Calculated properties

ordered Sr0.5Ca0.5N in No. 12
functional: r2SCAN
Sr RMS displacement per axis at 298 K: 0.093 Å
Ca RMS displacement per axis at 298 K: 0.092 Å
N RMS displacement per axis at 298 K: 0.105 Å

delafossite silver aluminum oxide in No. 166
functional: r2SCAN
Ag RMS displacement per axis at 298 K: 0.076 Å
Al RMS displacement per axis at 298 K: 0.061 Å
O RMS displacement per axis at 298 K: 0.066 Å

TaMnFeSn in No. 216
functional: r2SCAN
Ta RMS displacement per axis at 298 K: 0.061 Å
Mn RMS displacement per axis at 298 K: 0.068 Å
Fe RMS displacement per axis at 298 K: 0.071 Å
Sn RMS displacement per axis at 298 K: 0.066 Å

ZnInGaO4 (IGZO) in No. 63
functional: r2SCAN
Zn RMS displacement per axis at 298 K: 0.086 Å
In RMS displacement per axis at 298 K: 0.066 Å
Ga RMS displacement per axis at 298 K: 0.070 Å
O RMS displacement per axis at 298 K: 0.081 Å

AlSbO4 in Cmmm
functional: r2SCAN
Al RMS displacement per axis at 298 K: 0.057 Å
Sb RMS displacement per axis at 298 K: 0.047 Å
O RMS displacement per axis at 298 K: 0.065 Å

Fr2Ti2O5 in No. 12
functional: r²SCAN+U
Fr RMS displacement per axis at 298 K: 0.120 Å
Ti RMS displacement per axis at 298 K: 0.077 Å
O RMS displacement per axis at 298 K: 0.109 Å

NiSb2F12 (nickel hexafluoroantimonate) in No. 2
functional: r²SCAN+U+rVV10
Ni RMS displacement per axis at 298 K: 0.095 Å
Sb RMS displacement per axis at 298 K: 0.093 Å
F RMS displacement per axis at 298 K: 0.126 Å

CaTi2O4 in No. 63
functional: r²SCAN+U
Ca RMS displacement per axis at 298 K: 0.072 Å
Ti RMS displacement per axis at 298 K: 0.060 Å
O RMS displacement per axis at 298 K: 0.071 Å